Simulation summary

Crystal & Space group & Theory & Volume of the conventional unit cell (Z = 4) [Å³] \\
\hline
inverse spinel Fe$_{2}$MgO$_{4}$ & #74 & rigid-ion Morse (force field) & 281.2 \\